DFT results

According to MS2, Mg5OSe4 [Immm] has a volume of the unit cell (Z = 2) of 360.1 Å³.

According to BEEF-vdW, ZrOsSn [P-62m] has a volume of the unit cell (9 atoms) of 177.3 Å³ and a volume per atom of 19.70 Å³.